Computed values

When a (001) slab of barium nickel oxide Ba2NiO4 (I4/mmm) (6.4 Å thick) is calculated with PBEsol+DMFT, the γ is 6.979 mJ/(mol K²). We ran PBEsol+DMFT on L10 CoNi (P4/mmm) (P4/mmm starting geometry) and found that its γ is 40.32 mJ/(mol K²). When Co5Ni4 (I4/mmm) is calculated with PBEsol+DMFT, the γ is 195.93 mJ/(mol K²). We ran PBEsol+DMFT on SrFeGe (P4/nmm) (remark: not the ground state) and found that its γ is 26.073 mJ/(mol K²). We ran PBEsol+DMFT on the magnesium neodymium nickel phosphide MgNdNi2P2 (P-3m1) and found that its γ is 8.286 mJ/(mol K²). When W4MnCr7Ge2Si2 (Fmm2) is calculated with PBEsol+DMFT, the γ is 77.23 mJ/(mol K²). When ZrCo2Al (Fm-3m) is calculated with PBEsol+DMFT, the γ is 21.764 mJ/(mol K²). We ran PBEsol+DMFT on the titanium indium boride Ti3InB (Pm-3m) and found that its γ is 10.300 mJ/(mol K²).